Computed values

Q: What does PET-OMAD-S (machine-learned potential) give for indium monoantimonide [Cmcm]?
A: The unit cell volume is 652.1 Å³ and the number of atoms in the cell is 24.